{"compound": "ScHgCuTe3", "space_group": "Cm", "method": "MACE-MPA-0 (machine-learned potential)", "unit cell volume (Z = 2) [Å³]": 397.3, "volume per atom [Å³]": 33.11}
{"compound": "AgCo", "space_group": "P3m1", "method": "EAM (force field)", "unit cell volume [Å³]": 57.07, "number of formula units Z": 2}
{"compound": "Cs2Te3", "space_group": "Cmc21", "method": "r2SCAN+rVV10", "unit cell volume (Z = 4) [Å³]": 895.4}
{"compound": "PdNa2C2", "space_group": "P-3m1", "method": "r²SCAN", "unit cell volume (5 atoms) [Å³]": 89.55, "volume per atom [Å³]": 17.91}
{"compound": "ZnNiRhZr", "space_group": "F-43m", "method": "r2SCAN+rVV10", "unit cell volume (16 atoms) [Å³]": 233.3, "volume per atom [Å³]": 14.58}
{"compound": "Y4N2Te3", "space_group": "Pnna", "method": "r²SCAN", "unit cell volume (36 atoms) [Å³]": 937.1}
{"compound": "Bi3SbO7", "space_group": "P-1", "method": "r²SCAN", "unit cell volume [Å³]": 330.4, "number of atoms in the cell": 22, "volume per atom [Å³]": 15.02}
{"compound": "C8H28F10N4O2Ti2", "space_group": "P21/c", "method": "GGA-PBEsol", "remark": "not the ground state", "unit cell volume (108 atoms) [Å³]": 922.2}